Calculated properties

1. fcc Au(110)/rhombohedral BaGeF6(11-20) stack: r²SCAN+rVV10 shortest distance across the interface 2.77 Å, dipole potential step across the interface 0.203 eV
2. orthorhombic BaTiO3(100)/cubic Xe(100) stack: r²SCAN+rVV10 shortest distance across the interface 3.51 Å
3. orthorhombic Pt3Ge2(100)/orthorhombic ThSe2(001) stack: r²SCAN+rVV10 shortest distance across the interface 2.50 Å, dipole potential step across the interface 0.65 eV
4. tetragonal ZrH2(101)/cubic BAs(111)B stack: r²SCAN+rVV10 shortest distance across the interface 2.36 Å, dipole potential step across the interface -0.71 eV
5. rhombohedral Bi(0001)/orthorhombic CaTiO3(010) stack: r²SCAN+rVV10 shortest distance across the interface 2.93 Å, dipole potential step across the interface -0.29 eV
6. Pbam Ti9Se2(010) on Pnnm PtO2(100): r²SCAN+rVV10 shortest distance across the interface 1.78 Å, dipole potential step across the interface -2.95 eV
7. P4/mmm TaRu(101) on I-42d ZnSnSb2(110): r²SCAN+rVV10 shortest distance across the interface 2.59 Å, dipole potential step across the interface 0.14 eV
8. tetragonal Hf3Ge2(111)/half-Heusler YPtSb(110) stack: r²SCAN+rVV10 shortest distance across the interface 2.51 Å, dipole potential step across the interface 0.251 eV